First-principles data

PBEsol run on La₂PtSe (space group R-3m) finished: ρλ figure of merit for basal-plane transport = 25.82 10⁻¹⁶ Ω m², ρλ product along [001] = 65.94 10⁻¹⁶ Ω m², isotropic Poisson ratio (VRH) = 0.333, longitudinal sound speed in the polycrystalline material = 3.579 km s⁻¹, vt (polycrystal) = 1.792 km s⁻¹, Debye temperature (elastic) = 198.6 K
PBEsol run on NbPd₂Al₃ (space group P4/mmm) finished: ρλ figure of merit for basal-plane transport = 14.77 10⁻¹⁶ Ω m², ρλ product along [001] = 12.31 10⁻¹⁶ Ω m², isotropic Poisson ratio (VRH) = 0.339, longitudinal sound speed in the polycrystalline material = 5.824 km s⁻¹, vt (polycrystal) = 2.875 km s⁻¹, Debye temperature (elastic) = 391.0 K